First-principles data

We ran r2SCAN+rVV10 on CuAsBr (R-3m) and found that its imaginary part of the interband dielectric function at 3 eV is 5.5 and its imaginary part of the interband dielectric function at 5 eV is 5.0. We ran r2SCAN on Ca8PtAu2 (No. 12) and found that its imaginary part of the interband dielectric function at 0.5 eV is 66, its imaginary part of the interband dielectric function at 0.75 eV is 41, its imaginary part of the interband dielectric function at 1 eV is 27, its imaginary part of the interband dielectric function at 1.25 eV is 19, its imaginary part of the interband dielectric function at 1.5 eV is 16 and its imaginary part of the interband dielectric function at 2 eV is 8.3.